First-principles data

Q: What does r2SCAN+rVV10 give for vanadium phosphorus triselenide [P312]?
A: The density is 4.97 g/cm³, the energy above competing phases is 68 meV/atom and the cohesive energy is 3.85 eV/atom.

Q: What does r2SCAN give for GdPd$_{2}$Au$_{2}$ [Cmmm]?
A: The density is 14.07 g/cm³, the cohesive energy is 4.47 eV/atom and the states at Fermi level is 0.15 per eV per atom.

As measured, Zr(SO4)2 (α, Pnma) has a density of 3.71 g/cm³ (single crystal, direct density measurement).
Q: What does PBEsol give for zirconium disulfate [P$\bar{3}$m1]?
A: The density is 3.09 g/cm³.

Experimentally, SrCl2 (Fm-3m) has a cohesive energy of 295.2 kcal/mol. Experimentally, SrCl2 (cubic, Fm-3m) has a density of 3.05 g/cm³.
Q: What does r2SCAN+rVV10 give for strontium dichloride [Pnma]?
A: The density is 2.99 g/cm³, the energy above competing phases is 32 meV/atom and the cohesive energy is 4.42 eV/atom.